DFT results

GaBAs2 (P3m1) by MACE-MPA-0 (machine-learned potential) => cell volume V (4 atoms) 74.92 Å³
Sn2SiGeO8 (P1) by DFT-PBEsol => volume of the unit cell 217.2 Å³, number of atoms in the cell 12
PbTlI2Br (P4/mmm) by PET-MAD-S 1.6 (machine-learned potential) => unit cell volume 230.2 Å³, number of formula units Z 1
MnCoNiLi3O6 (C2) by vdW-DF2 => volume of the unit cell 216.5 Å³, number of formula units Z 2
NbBaAs2 (P63/mmc) by vdW-DF2 => unit-cell volume (8 atoms) 216.7 Å³, volume per atom 27.09 Å³
BaScPb (I4/mmm) by r2SCAN+rVV10 => volume of the unit cell 415.3 Å³, number of atoms in the cell 12, volume per atom 34.61 Å³
AlGa3N2As2 (Cmm2) by DFT (LDA) => unit cell volume (16 atoms) 253.1 Å³
anti-ReO3 Cu3N by PET-OMat-S (machine-learned potential) => unit cell volume (4 atoms) 55.38 Å³
CdPb3Te2S2 (Pmmm) by DFT-PBEsol => conventional cell volume 227.7 Å³, number of formula units Z 1, volume per atom 28.46 Å³
Ca2Au3Al5 (Cmc21) by DFT-r2SCAN => conventional cell volume (40 atoms) 769.2 Å³
MoNbO4 (I41md) by r2SCANh => volume of the conventional unit cell 282.7 Å³, number of formula units Z 4
AlSbO3 (R3m) by LAK => cell volume V (hexagonal axes) 175.2 Å³, number of formula units Z 3
Ca3La2 (C2/m) by PET-MAD-S 1.6 (machine-learned potential) => cell volume 401.7 Å³, number of atoms in the cell 10, volume per atom 40.17 Å³
Ba2Ag2ZrSe4S (Cm) by PET-OMAD-S (machine-learned potential) => conventional cell volume 506.7 Å³, number of formula units Z 2
B4N2PAs (P3m1) by r2SCAN+SOC => unit-cell volume (8 atoms) 73.80 Å³, volume per atom 9.225 Å³
ThGe2 (Cmcm) by DFT-r2SCAN => volume of the unit cell 283.0 Å³, number of formula units Z 4